DFT results

When NiAg2CuO4 (P2/m) (+1% biaxial strain in the (001) plane, other dimensions held) is calculated with PBEsol+DMFT, the electronic specific heat coefficient is 15.976 mJ/(mol K²).